## Cd2P2O7 (cadmium pyrophosphate) [P-1, triclinic], free holes
HSE06 + SOC results
600 K Seebeck coefficient when doped to 1e+18 carriers per cubic centimeter: 748 μV K⁻¹
600 K Seebeck coefficient when doped to 1e+19 carriers per cubic centimeter: 549 μV K⁻¹
600 K Seebeck coefficient when doped to 1e+20 carriers per cubic centimeter: 352 μV K⁻¹
600 K Seebeck coefficient when doped to 1e+21 carriers per cubic centimeter: 166 μV K⁻¹

## K2UGeO6 [P42/m, tetragonal], conduction-band electrons
HSE06 + SOC results
remark: The electrons are so heavy that they may hop rather than move in bands, which the calculation assumes
600 K Seebeck coefficient when doped to 1e+18 carriers per cubic centimeter: -820 μV K⁻¹
600 K Seebeck coefficient when doped to 1e+19 carriers per cubic centimeter: -622 μV K⁻¹
600 K Seebeck coefficient when doped to 1e+20 carriers per cubic centimeter: -423 μV K⁻¹
600 K Seebeck coefficient when doped to 1e+21 carriers per cubic centimeter: -222 μV K⁻¹

## La4N2S3 [C2/m, monoclinic], free holes
HSE06 + SOC results
600 K Seebeck coefficient when doped to 1e+18 carriers per cubic centimeter: 680 μV K⁻¹
600 K Seebeck coefficient when doped to 1e+19 carriers per cubic centimeter: 482 μV K⁻¹
600 K Seebeck coefficient when doped to 1e+20 carriers per cubic centimeter: 289 μV K⁻¹
600 K Seebeck coefficient when doped to 1e+21 carriers per cubic centimeter: 133 μV K⁻¹

## CaGe3S4 [Cmcm, orthorhombic], free holes
HSE06 + SOC results
600 K Seebeck coefficient when doped to 1e+18 carriers per cubic centimeter: 405 μV K⁻¹
600 K Seebeck coefficient when doped to 1e+19 carriers per cubic centimeter: 213 μV K⁻¹
600 K Seebeck coefficient when doped to 1e+20 carriers per cubic centimeter: 72 μV K⁻¹

## BeGeAsP [Cc, monoclinic], free holes
HSE06 + SOC results
600 K Seebeck coefficient when doped to 1e+18 carriers per cubic centimeter: 541 μV K⁻¹
600 K Seebeck coefficient when doped to 1e+19 carriers per cubic centimeter: 348 μV K⁻¹
600 K Seebeck coefficient when doped to 1e+20 carriers per cubic centimeter: 183 μV K⁻¹
600 K Seebeck coefficient when doped to 1e+21 carriers per cubic centimeter: 71 μV K⁻¹

## Na2UTeO7 [Ama2, orthorhombic], free holes
HSE06 + SOC results
remark: The holes are so heavy that they may hop rather than move in bands, which the calculation assumes
600 K Seebeck coefficient when doped to 1e+18 carriers per cubic centimeter: 793 μV K⁻¹
600 K Seebeck coefficient when doped to 1e+19 carriers per cubic centimeter: 594 μV K⁻¹
600 K Seebeck coefficient when doped to 1e+20 carriers per cubic centimeter: 396 μV K⁻¹
600 K Seebeck coefficient when doped to 1e+21 carriers per cubic centimeter: 196 μV K⁻¹

## Cd4Al6MoO16 [I-43m, cubic], conduction-band electrons
HSE06 + SOC results
600 K Seebeck coefficient when doped to 1e+18 carriers per cubic centimeter: -498 μV K⁻¹
600 K Seebeck coefficient when doped to 1e+19 carriers per cubic centimeter: -302 μV K⁻¹
600 K Seebeck coefficient when doped to 1e+20 carriers per cubic centimeter: -127 μV K⁻¹

## heterogenite-3R (cobalt oxyhydroxide), conduction-band electrons
HSE06 + SOC results
600 K Seebeck coefficient when doped to 1e+18 carriers per cubic centimeter: -767 μV K⁻¹
600 K Seebeck coefficient when doped to 1e+19 carriers per cubic centimeter: -569 μV K⁻¹
600 K Seebeck coefficient when doped to 1e+20 carriers per cubic centimeter: -372 μV K⁻¹
600 K Seebeck coefficient when doped to 1e+21 carriers per cubic centimeter: -186 μV K⁻¹

## MgCdS2 [R3m, rhombohedral], conduction-band electrons
r2SCAN + SOC results
600 K Seebeck coefficient when doped to 1e+18 carriers per cubic centimeter: -392 μV K⁻¹
600 K Seebeck coefficient when doped to 1e+19 carriers per cubic centimeter: -203 μV K⁻¹
600 K Seebeck coefficient when doped to 1e+20 carriers per cubic centimeter: -66 μV K⁻¹

## HfGe2F8 [C2/m], electrons
r2SCAN + SOC results
600 K Seebeck coefficient when doped to 1e+18 carriers per cubic centimeter: -715 μV K⁻¹
600 K Seebeck coefficient when doped to 1e+19 carriers per cubic centimeter: -517 μV K⁻¹
600 K Seebeck coefficient when doped to 1e+20 carriers per cubic centimeter: -319 μV K⁻¹
600 K Seebeck coefficient when doped to 1e+21 carriers per cubic centimeter: -125 μV K⁻¹

## BaTe3O8 [C2/c, monoclinic], conduction-band electrons
r2SCAN + SOC results
600 K Seebeck coefficient when doped to 1e+18 carriers per cubic centimeter: -666 μV K⁻¹
600 K Seebeck coefficient when doped to 1e+19 carriers per cubic centimeter: -469 μV K⁻¹
600 K Seebeck coefficient when doped to 1e+20 carriers per cubic centimeter: -276 μV K⁻¹
600 K Seebeck coefficient when doped to 1e+21 carriers per cubic centimeter: -100 μV K⁻¹

## monoclinic strontium aluminosilicate [C2/c, monoclinic], conduction-band electrons
HSE06 + SOC results
600 K Seebeck coefficient when doped to 1e+18 carriers per cubic centimeter: -485 μV K⁻¹
600 K Seebeck coefficient when doped to 1e+19 carriers per cubic centimeter: -290 μV K⁻¹
600 K Seebeck coefficient when doped to 1e+20 carriers per cubic centimeter: -118 μV K⁻¹

## CaAgBi [P63mc, hexagonal], conduction-band electrons
HSE06 + SOC results
600 K Seebeck coefficient when doped to 1e+18 carriers per cubic centimeter: -62 μV K⁻¹
600 K Seebeck coefficient when doped to 1e+19 carriers per cubic centimeter: -67 μV K⁻¹
600 K Seebeck coefficient when doped to 1e+20 carriers per cubic centimeter: -97 μV K⁻¹
600 K Seebeck coefficient when doped to 1e+21 carriers per cubic centimeter: -90 μV K⁻¹

## SrB2C2 [I4/mcm, tetragonal], free holes
r2SCAN + SOC results
remark: The undoped crystal's own electrons and holes change the coefficient by 10 μV/K or more up to 10¹⁸ per cm³ at 600 K and up to 10¹⁹ at 900 K, and the second set's often at heavier doping and lower temperature too. Those values hang on the gap, and on giving electrons and holes the same relaxation time. r2SCAN usually makes a gap too narrow. HSE06 gives these bands a gap of 0.85 eV
600 K Seebeck coefficient when doped to 1e+18 carriers per cubic centimeter: 448 μV K⁻¹
600 K Seebeck coefficient when doped to 1e+19 carriers per cubic centimeter: 482 μV K⁻¹
600 K Seebeck coefficient when doped to 1e+20 carriers per cubic centimeter: 296 μV K⁻¹
600 K Seebeck coefficient when doped to 1e+21 carriers per cubic centimeter: 150 μV K⁻¹

## Li2AuTl [F-43m, cubic], conduction-band electrons
r2SCAN + SOC results
remark: The undoped crystal's own electrons and holes change the coefficient by 10 μV/K or more up to 10²¹ per cm³ at 300 K, up to 10²¹ at 600 K and up to 10²¹ at 900 K, and the second set's often at heavier doping and lower temperature too. Those values hang on the overlap, and on giving electrons and holes the same relaxation time. r2SCAN can close a real gap. HSE06 gives these bands no gap
600 K Seebeck coefficient when doped to 1e+18 carriers per cubic centimeter: -1 μV K⁻¹
600 K Seebeck coefficient when doped to 1e+19 carriers per cubic centimeter: -1 μV K⁻¹
600 K Seebeck coefficient when doped to 1e+20 carriers per cubic centimeter: -1 μV K⁻¹
600 K Seebeck coefficient when doped to 1e+21 carriers per cubic centimeter: 0 μV K⁻¹

## IOF3 (iodosyl trifluoride) [P212121, orthorhombic], free holes
HSE06 + SOC results
600 K Seebeck coefficient when doped to 1e+18 carriers per cubic centimeter: 642 μV K⁻¹
600 K Seebeck coefficient when doped to 1e+19 carriers per cubic centimeter: 444 μV K⁻¹
600 K Seebeck coefficient when doped to 1e+20 carriers per cubic centimeter: 251 μV K⁻¹
600 K Seebeck coefficient when doped to 1e+21 carriers per cubic centimeter: 96 μV K⁻¹

## CuIn2AsS2 [I-4m2, tetragonal], free holes
r2SCAN + SOC results
remark: The undoped crystal's own electrons and holes change the coefficient by 10 μV/K or more up to 10¹⁹ per cm³ at 300 K, up to 10²⁰ at 600 K and up to 10²⁰ at 900 K, and the second set's often at heavier doping and lower temperature too. Those values, of which some even have their sign reversed, hang on the overlap, and on giving electrons and holes the same relaxation time. r2SCAN can close a real gap
600 K Seebeck coefficient when doped to 1e+18 carriers per cubic centimeter: -47 μV K⁻¹
600 K Seebeck coefficient when doped to 1e+20 carriers per cubic centimeter: 202 μV K⁻¹
600 K Seebeck coefficient when doped to 1e+21 carriers per cubic centimeter: 132 μV K⁻¹

## chalcopyrite silver indium sulfide [I-42d, tetragonal], free holes
HSE06 + SOC results
600 K Seebeck coefficient when doped to 1e+18 carriers per cubic centimeter: 649 μV K⁻¹
600 K Seebeck coefficient when doped to 1e+19 carriers per cubic centimeter: 452 μV K⁻¹
600 K Seebeck coefficient when doped to 1e+20 carriers per cubic centimeter: 268 μV K⁻¹
600 K Seebeck coefficient when doped to 1e+21 carriers per cubic centimeter: 124 μV K⁻¹

## W3MoTe6Se2 [P3m1, trigonal], free holes
HSE06 + SOC results
600 K Seebeck coefficient when doped to 1e+19 carriers per cubic centimeter: 260 μV K⁻¹
600 K Seebeck coefficient when doped to 1e+20 carriers per cubic centimeter: 123 μV K⁻¹
600 K Seebeck coefficient when doped to 1e+21 carriers per cubic centimeter: 48 μV K⁻¹

## monoclinic lanthanum dititanate, free holes
r2SCAN + SOC results
remark: The holes are so heavy that they may hop rather than move in bands, which the calculation assumes
600 K Seebeck coefficient when doped to 1e+18 carriers per cubic centimeter: 774 μV K⁻¹
600 K Seebeck coefficient when doped to 1e+19 carriers per cubic centimeter: 575 μV K⁻¹
600 K Seebeck coefficient when doped to 1e+20 carriers per cubic centimeter: 377 μV K⁻¹
600 K Seebeck coefficient when doped to 1e+21 carriers per cubic centimeter: 183 μV K⁻¹

## Ga3O3(PO4) [R3m, rhombohedral], free holes
HSE06 + SOC results
600 K Seebeck coefficient when doped to 1e+18 carriers per cubic centimeter: 825 μV K⁻¹
600 K Seebeck coefficient when doped to 1e+19 carriers per cubic centimeter: 626 μV K⁻¹
600 K Seebeck coefficient when doped to 1e+20 carriers per cubic centimeter: 428 μV K⁻¹
600 K Seebeck coefficient when doped to 1e+21 carriers per cubic centimeter: 233 μV K⁻¹

## C10H18O4Pb [P-1], electrons
HSE06 + SOC results
remark: The electrons are so heavy that they may hop rather than move in bands, which the calculation assumes
600 K Seebeck coefficient when doped to 1e+18 carriers per cubic centimeter: -696 μV K⁻¹
600 K Seebeck coefficient when doped to 1e+19 carriers per cubic centimeter: -498 μV K⁻¹
600 K Seebeck coefficient when doped to 1e+20 carriers per cubic centimeter: -298 μV K⁻¹
600 K Seebeck coefficient when doped to 1e+21 carriers per cubic centimeter: -96 μV K⁻¹

## w-indium nitride, free holes
r2SCAN + SOC results
remark: The undoped crystal's own electrons and holes change the coefficient by 10 μV/K or more up to 10¹⁹ per cm³ at 300 K, up to 10²⁰ at 600 K and up to 10²⁰ at 900 K, and the second set's often at heavier doping and lower temperature too. Those values, of which some even have their sign reversed, hang on the gap, and on giving electrons and holes the same relaxation time. r2SCAN usually makes a gap too narrow. HSE06 gives these bands a gap of 0.68 eV
600 K Seebeck coefficient when doped to 1e+18 carriers per cubic centimeter: -85 μV K⁻¹
600 K Seebeck coefficient when doped to 1e+19 carriers per cubic centimeter: 0 μV K⁻¹
600 K Seebeck coefficient when doped to 1e+20 carriers per cubic centimeter: 277 μV K⁻¹
600 K Seebeck coefficient when doped to 1e+21 carriers per cubic centimeter: 140 μV K⁻¹

## BTe [R-3m, rhombohedral], free holes
r2SCAN + SOC results
600 K Seebeck coefficient when doped to 1e+18 carriers per cubic centimeter: 538 μV K⁻¹
600 K Seebeck coefficient when doped to 1e+19 carriers per cubic centimeter: 343 μV K⁻¹
600 K Seebeck coefficient when doped to 1e+20 carriers per cubic centimeter: 174 μV K⁻¹
600 K Seebeck coefficient when doped to 1e+21 carriers per cubic centimeter: 45 μV K⁻¹

## Zn3(AsO4)2 (zinc arsenate) [P21/c, monoclinic], conduction-band electrons
HSE06 + SOC results
600 K Seebeck coefficient when doped to 1e+18 carriers per cubic centimeter: -454 μV K⁻¹
600 K Seebeck coefficient when doped to 1e+19 carriers per cubic centimeter: -260 μV K⁻¹
600 K Seebeck coefficient when doped to 1e+20 carriers per cubic centimeter: -97 μV K⁻¹

## TmRh3C [Pm-3m, cubic], free holes
r2SCAN + SOC results
remark: The undoped crystal's own electrons and holes change the coefficient by 10 μV/K or more up to 10²⁰ per cm³ at 300 K, up to 10²¹ at 600 K and up to 10²¹ at 900 K, and the second set's often at heavier doping and lower temperature too. Those values, of which some even have their sign reversed, hang on the overlap, and on giving electrons and holes the same relaxation time. r2SCAN can close a real gap. In the DFT code and without spin-orbit coupling, HSE06 gives these bands no gap
600 K Seebeck coefficient when doped to 1e+18 carriers per cubic centimeter: -8 μV K⁻¹
600 K Seebeck coefficient when doped to 1e+19 carriers per cubic centimeter: -8 μV K⁻¹
600 K Seebeck coefficient when doped to 1e+20 carriers per cubic centimeter: -4 μV K⁻¹
600 K Seebeck coefficient when doped to 1e+21 carriers per cubic centimeter: 48 μV K⁻¹

## RhSbAs [P21/c, monoclinic], free holes
r2SCAN + SOC results
remark: The undoped crystal's own electrons and holes change the coefficient by 10 μV/K or more up to 10¹⁹ per cm³ at 600 K and up to 10²⁰ at 900 K, and the second set's often at heavier doping and lower temperature too. Those values hang on the gap, and on giving electrons and holes the same relaxation time. r2SCAN usually makes a gap too narrow. HSE06 gives these bands a gap of 0.59 eV
600 K Seebeck coefficient when doped to 1e+18 carriers per cubic centimeter: 152 μV K⁻¹
600 K Seebeck coefficient when doped to 1e+19 carriers per cubic centimeter: 412 μV K⁻¹
600 K Seebeck coefficient when doped to 1e+20 carriers per cubic centimeter: 270 μV K⁻¹
600 K Seebeck coefficient when doped to 1e+21 carriers per cubic centimeter: 104 μV K⁻¹

## Cu2MgSiSeS3 [Cm, monoclinic], conduction-band electrons
HSE06 + SOC results
600 K Seebeck coefficient when doped to 1e+18 carriers per cubic centimeter: -414 μV K⁻¹
600 K Seebeck coefficient when doped to 1e+19 carriers per cubic centimeter: -225 μV K⁻¹
600 K Seebeck coefficient when doped to 1e+20 carriers per cubic centimeter: -97 μV K⁻¹

## Na2CuAs [Cmcm, orthorhombic], free holes
HSE06 + SOC results
600 K Seebeck coefficient when doped to 1e+18 carriers per cubic centimeter: 565 μV K⁻¹
600 K Seebeck coefficient when doped to 1e+19 carriers per cubic centimeter: 370 μV K⁻¹
600 K Seebeck coefficient when doped to 1e+20 carriers per cubic centimeter: 202 μV K⁻¹
600 K Seebeck coefficient when doped to 1e+21 carriers per cubic centimeter: 98 μV K⁻¹

## AgTaWO6 [R3], holes
r2SCAN + SOC results
600 K Seebeck coefficient when doped to 1e+18 carriers per cubic centimeter: 812 μV K⁻¹
600 K Seebeck coefficient when doped to 1e+19 carriers per cubic centimeter: 614 μV K⁻¹
600 K Seebeck coefficient when doped to 1e+20 carriers per cubic centimeter: 415 μV K⁻¹
600 K Seebeck coefficient when doped to 1e+21 carriers per cubic centimeter: 216 μV K⁻¹

## AlVO4 (aluminum vanadate) [C2/m, monoclinic], free holes
HSE06 + SOC results
600 K Seebeck coefficient when doped to 1e+18 carriers per cubic centimeter: 832 μV K⁻¹
600 K Seebeck coefficient when doped to 1e+19 carriers per cubic centimeter: 634 μV K⁻¹
600 K Seebeck coefficient when doped to 1e+20 carriers per cubic centimeter: 435 μV K⁻¹
600 K Seebeck coefficient when doped to 1e+21 carriers per cubic centimeter: 238 μV K⁻¹

## Ag2ZnSnTe4 [I-4, tetragonal], conduction-band electrons
HSE06 + SOC results
600 K Seebeck coefficient when doped to 1e+18 carriers per cubic centimeter: -391 μV K⁻¹
600 K Seebeck coefficient when doped to 1e+19 carriers per cubic centimeter: -232 μV K⁻¹
600 K Seebeck coefficient when doped to 1e+20 carriers per cubic centimeter: -120 μV K⁻¹
600 K Seebeck coefficient when doped to 1e+21 carriers per cubic centimeter: -50 μV K⁻¹